Computed values

ordered Mg₃PSb₀.₅As₀.₅ (C2/m)
functional: DFT-PBE
conventional cell volume (20 atoms): 485.3 Å³
volume per atom: 24.27 Å³

AlPdLu (Pnma)
functional: PET-OMat-S (machine-learned potential)
unit-cell volume: 230.2 Å³
number of atoms in the cell: 12
volume per atom: 19.18 Å³

Al₂RhCo (P4/mmm)
functional: DFT-PBE
unit cell volume: 50.42 Å³
number of atoms in the cell: 4

epsilon-oxovanadium(V) phosphate (Cc)
functional: DFT-r2SCAN
volume of the conventional unit cell (28 atoms): 327.3 Å³
volume per atom: 11.69 Å³

hexagonal Al₄SiC₄
functional: DFT-PBEsol
cell volume (Z = 2): 202.8 Å³
volume per atom: 11.27 Å³

Ru₂LaSiAs (I4mm)
functional: HISS
cell volume V (10 atoms): 177.7 Å³

IrPdPtAgO6 (R3)
functional: optB86b-vdW
unit cell volume (hexagonal axes, Z = 3): 354.8 Å³
volume per atom: 11.83 Å³

AuCrV₂ (P4/mmm)
functional: DFT-PBEsol
cell volume V (Z = 1): 54.02 Å³

PtSi (platinum monosilicide) (Pm-3m)
functional: PET-OMat-S (machine-learned potential)
unit cell volume: 29.07 Å³
number of formula units Z: 1

ordered Mg₀.₂₅Hg₀.₅Zn₀.₂₅Te (R3m)
functional: DFT-PBEsol
cell volume (hexagonal axes, 24 atoms): 781.9 Å³
volume per atom: 32.58 Å³

TaSc₆O₁₂ (R-3)
functional: HSE03
unit cell volume (hexagonal axes): 651.8 Å³
number of atoms in the cell: 57
volume per atom: 11.43 Å³

ZnMg₅O₆ (P2/m)
functional: rigid-ion Morse (force field)
cell volume (12 atoms): 113.4 Å³

MgSe (magnesium selenide) (I4/m)
functional: r2SCAN+rVV10
unit cell volume (Z = 8): 489.1 Å³

InPd₂Dy₅ (P4/mmm)
functional: DFT-r2SCAN
volume of the unit cell: 201.0 Å³
number of atoms in the cell: 8

CaCsGeTe₃ (P-31m)
functional: r2SCAN+rVV10
volume of the unit cell: 479.3 Å³
number of atoms in the cell: 12
volume per atom: 39.94 Å³

SrRh2Ga2 (Fddd)
functional: DFT-r2SCAN
cell volume: 814.0 Å³
number of formula units Z: 8

orthorhombic platinum monogermanide
functional: DFT-PBEsol
volume of the conventional unit cell (8 atoms): 129.4 Å³
volume per atom: 16.18 Å³

Ca₃AsP₂ (P-62m)
functional: r2SCAN+rVV10
unit-cell volume: 295.4 Å³
number of atoms in the cell: 12

InV₄C₂Sb (P-6m2)
functional: DFT-r2SCAN
unit cell volume (8 atoms): 107.8 Å³

AlAuAg (R3m)
functional: DFT-PBEsol
unit cell volume (hexagonal axes, Z = 3): 147.6 Å³
volume per atom: 16.40 Å³

Ca2PI (P-3m1)
functional: DFT-r2SCAN
cell volume (4 atoms): 123.0 Å³

SnAu₂Ti (P4/mmm)
functional: LAK
conventional cell volume: 76.74 Å³
number of formula units Z: 1
volume per atom: 19.19 Å³

OsCaBa₂O₆ (Fm-3m)
functional: DFT-PBE
unit cell volume (Z = 4): 600.9 Å³

Zn₂CuZr₃ (P4/mmm)
functional: DFT-r2SCAN
unit cell volume: 107.9 Å³
number of formula units Z: 1

Cu₄Cr (C2/m)
functional: MACE-MPA-0 (machine-learned potential)
unit-cell volume: 119.4 Å³
number of formula units Z: 2

ZnPtSr (P6₃/mmc)
functional: SCAN
unit-cell volume (Z = 2): 137.7 Å³

NiFeTiZrSb₂ (R3m)
functional: r2SCAN+rVV10
volume of the unit cell (hexagonal axes, Z = 3): 320.9 Å³
volume per atom: 17.83 Å³

MgIBr (P3m1)
functional: rev-vdW-DF2
unit cell volume: 91.62 Å³
number of formula units Z: 1
volume per atom: 30.54 Å³

Ga₃PtRu₂ (Cmmm)
functional: DFT-r2SCAN
cell volume: 165.5 Å³
number of atoms in the cell: 12
volume per atom: 13.79 Å³

Ag₃CuNb₂ (P-6m2)
functional: DFT-PBEsol
cell volume (Z = 1): 95.26 Å³

OsGe₂ (osmium digermanide) (C2/m)
functional: HSE06+D3
unit cell volume (12 atoms): 179.5 Å³

Hf2ZrCN2 (Fmmm)
functional: DFT-HSE06
volume of the conventional unit cell: 288.0 Å³
number of formula units Z: 4